{"formula": "ZrHfSr2O6", "sg": "I4/m", "xc": "PBE", "conventional cell volume (20 atoms) [Å³]": 281.6}
{"formula": "ordered AlAs0.75P0.25", "sg": "P-43m", "xc": "r2SCAN+rVV10", "conventional cell volume [Å³]": 177.0, "number of atoms in the cell": 8, "volume per atom [Å³]": 22.13}
{"formula": "Zr3TiO8", "sg": "P-43m", "xc": "MACE-MPA-0 (machine-learned potential)", "unit cell volume (12 atoms) [Å³]": 136.1}
{"formula": "rock-salt CsF", "sg": "Fm-3m", "xc": "PBEsol", "cell volume [Å³]": 211.2, "number of atoms in the cell": 8}
{"formula": "ZnCuNb", "sg": "Cmcm", "xc": "BEEF-vdW", "volume of the unit cell (Z = 4) [Å³]": 180.4, "volume per atom [Å³]": 15.04}
{"formula": "InPbI3", "sg": "Cmcm", "xc": "AM05", "unit cell volume [Å³]": 816.7, "number of atoms in the cell": 20}
{"formula": "LuHfTaO3", "sg": "P-6", "xc": "r2SCAN", "unit cell volume (6 atoms) [Å³]": 74.28}
{"formula": "Zr2S3Te", "sg": "P3m1", "xc": "LDA", "unit-cell volume [Å³]": 139.1, "number of atoms in the cell": 6, "volume per atom [Å³]": 23.18}
{"formula": "body-centered cubic Ta", "xc": "PBE", "volume of the conventional unit cell [Å³]": 36.57, "number of atoms in the cell": 2}
{"formula": "IrLi2O3", "sg": "C2/m", "xc": "SevenNet-0 (machine-learned potential)", "cell volume (Z = 4) [Å³]": 317.7}
{"formula": "PdBi24Sb7S48", "sg": "P1", "xc": "r2SCAN+rVV10", "unit cell volume (Z = 1) [Å³]": 2083, "volume per atom [Å³]": 26.04}
{"formula": "AuTi2", "sg": "I4/mmm", "xc": "MS-B86bl", "volume of the conventional unit cell [Å³]": 101.9, "number of atoms in the cell": 6}
{"formula": "Rh2S", "sg": "Fm-3m", "xc": "r2SCAN", "cell volume (12 atoms) [Å³]": 172.2}
{"formula": "Hg2CdTe2Se", "sg": "Imm2", "xc": "r2SCANh", "unit cell volume [Å³]": 395.5, "number of formula units Z": 2}
{"formula": "C18H10Te4", "sg": "P-1", "xc": "r2SCAN+D3(BJ)", "unit cell volume (32 atoms) [Å³]": 415.5}
{"formula": "A15 Mo3Si", "sg": "Pm-3n", "xc": "r2SCAN-L", "unit-cell volume (8 atoms) [Å³]": 117.7}